First-principles data

- Nb₆FeBi₂ (space group P-62m, hexagonal), -4.5% (11-20) biaxial strain, out-of-plane dimension fixed: r²SCAN average nearest-neighbor distance 2.635 Å, longest center-to-vertex distance in the Nb coordination polyhedron 3.439 Å
- Ti₃Ta₂Ru₄Co (space group P4mm, tetragonal), neutral Ti on the Ta site (TiTa) (site 1 of 2), 40 atoms/cell: r²SCAN average outward relaxation of the first-neighbor shell around the defect -0.036 Å, maximum change in position of a host atom 0.107 Å
- BaAg₇Cl₁₂ (space group Im-3, cubic): r2SCAN+rVV10 theoretical density 4.73 g/cm^3, energy above the convex hull of competing phases 16 meV per atom, E_coh 3.00 eV/atom, N(EF) 0.71 per eV per atom
- Ca₃Pt₄Al₇ (space group C2/m, monoclinic): r²SCAN CIE L* 83, CIE 1976 a* coordinate 1, CIELAB b* 2, chroma C* 2
- K4BeP2 (space group R-3m), holes: HSE06+SOC maximum power factor divided by relaxation time at room temperature 19 ×10¹⁰ W/(m K² s), maximum power factor divided by relaxation time at 600 K 21 ×10¹⁰ W/(m K² s), maximum power factor divided by relaxation time at 900 K 21 ×10¹⁰ W/(m K² s)
- Al4NP2As (space group P-4m2), on the lattice of Ga4NP2As: SCAN0 computed minimum direct band gap 2.486 eV
- Sc5SiTe5 (space group C2/m), (001) surface, ending in half a plane of Te over Te and Sc: r2SCAN+rVV10 WF 4.56 eV
- dichromium boride (Cr₂B) (space group C2/m, monoclinic): r²SCAN absorption cross section per particle volume (C_abs/V) for a small sphere immersed in water, 400 to 700 nm 9.2 μm²/μm³, absorption cross section per particle volume (C_abs/V) for a small sphere immersed in water, 700 to 1350 nm 4.0 μm²/μm³
- TmMoO₄F (space group C2/m, monoclinic), S-on-F substitution (SF): HSE06 (remark: further charges may be stable; 4f levels left out) ε(+3/+2) − Ev 1.87 eV, Ec − ε(+3/+2) 3.35 eV, ε(+2/+1) − Ev 2.24 eV, Ec − ε(+2/+1) 2.98 eV, ε(+1/-1) − Ev 3.52 eV, Ec − ε(+1/-1) 1.70 eV
- Sr2CaAl2As4 (space group C2/m): r2SCAN+SOC (remark: The undoped crystal's own electrons and holes change the coefficient by 10 μV/K or more up to 10¹⁸ per cm³ at 600 K and up to 10¹⁹ at 900 K, and the second set's often at heavier doping and lower temperature too. Those values, of which some even have their sign reversed, hang on the gap, and on giving electrons and holes the same relaxation time. r2SCAN usually makes a gap too narrow. HSE06 gives these bands a gap of 0.78 eV) intrinsic carrier density at room temperature 3.8e+14 cm⁻³, intrinsic carrier density at 600 K 2.4e+17 cm⁻³, intrinsic carrier density at 900 K 2.8e+18 cm⁻³
- Mg₂Ti₂Pd (space group I4/mmm, tetragonal): HISS volume per atom 18.0 Å3/atom
- Ag₂BeGeO₄ (space group I-4, tetragonal): r2SCAN+SOC (remark: The undoped crystal's own electrons and holes change the coefficient by 10 μV/K or more up to 10¹⁹ per cm³ at 900 K, and the second set's often at heavier doping and lower temperature too. Those values, of which some even have their sign reversed, hang on the gap, and on giving electrons and holes the same relaxation time. r2SCAN usually makes a gap too narrow. HSE06 gives these bands a gap of 2.16 eV) intrinsic σ/τ along the a axis at 600 K 0.0011 ×10¹⁸ per Ω m s, intrinsic σ/τ along the a axis at 900 K 0.048 ×10¹⁸ per Ω m s, conductivity-to-relaxation-time ratio (undoped, c direction, 600 K) 0.00095 ×10¹⁸ per Ω m s, conductivity-to-relaxation-time ratio (undoped, c direction, 900 K) 0.042 ×10¹⁸ per Ω m s
- NaCl-type neptunium nitride: LDA bulk modulus K 223 GPa
- Ba₂TiTa₂WO₁₂ (space group P3, trigonal): r2SCANh formation energy -3.13 eV/atom
- CaAl2TiO6 (space group C2/c), holes: HSE06+SOC (remark: The holes are so heavy that they may hop rather than move in bands, which the calculation assumes) thermoelectric power at room temperature and a carrier density of 1e+18 cm⁻³ 745 μV K⁻¹, thermoelectric power at room temperature and a carrier density of 1e+19 cm⁻³ 547 μV K⁻¹, thermoelectric power at room temperature and a carrier density of 1e+20 cm⁻³ 349 μV K⁻¹, thermoelectric power at room temperature and a carrier density of 1e+21 cm⁻³ 154 μV K⁻¹
- Ca2Zn2Ga (space group C2/c): r²SCAN average Bader charge of Ca 1.32 e, average Bader charge of Zn -0.83 e, average Bader charge of Ga -0.98 e
- HoYO₂Te (space group P2₁/m, monoclinic): r²SCAN energy separation between the two highest valence bands 0.25 eV
- SbP5 (space group Cm): HSE06 high-frequency dielectric constant ε∞ 11.0, refr. index 3.31, Δn 0.516, reflectance R (hν < Eg) 0.288, electronic polarizability αe 25.6 Å³ per formula unit
- B₂PAs (space group P-4m2, tetragonal), -3.6% uniaxial deformation along [100]: r²SCAN c 4.698 Å, theoretical density 4.311 g/cm^3, average nearest-neighbor distance 1.974 Å, shortest center-to-vertex distance in the B coordination polyhedron 1.946 Å, longest center-to-vertex distance in the B coordination polyhedron 2.049 Å, average transverse strain 0.410 %
- tricopper antimonide (Cu₃Sb) (space group Cmcm, orthorhombic): r²SCAN formation energy 0.04 eV/atom; vs experiment: Cu3Sb (phase not stated): formation enthalpy = -2.5 kcal/mol (298 K)
- Zn₂MnAl₃S₈ (space group R-3m, rhombohedral): r²SCAN unscreened plasma frequency 1.19 eV, rms band velocity at the Fermi level 2.48 ×10⁵ m/s, ρλ 96.7 ×10⁻¹⁶ Ω m², minimum plasma energy ħω_p 1.05 eV, maximum plasma frequency 1.42 eV, product of resistivity and electron mean free path along the most favourable axis 68.4 ×10⁻¹⁶ Ω m²
- TiZr₂MoN₄ (space group P3m1, trigonal): PBEsol bulk modulus K 270 GPa
- O-Sn glass (33.3 at.% Sn, balance O), P-on-O substitution (PO), arithmetic mean over sites: HSE06 (remark: this method failed its lab check; a learned potential made the glass; often metastable) ε(+1/-1) − Ev 3.14 eV, Ec − ε(+1/-1) -0.83 eV
- SmGdV₂O₈ (space group I-4m2, tetragonal): r²SCAN onset of opposite-spin states below the top of the valence band 0.01 eV, opposite-spin conduction band edge above the CBM 0.06 eV